DFT results

Crystal, Space group, System, Functional, Mean isomer shift δ with respect to EuF₃ [mm/s]
Eu₅In₂Sb₆, Pbam, Mössbauer signal from 151Eu nuclei, r2SCAN+rVV10, -10.3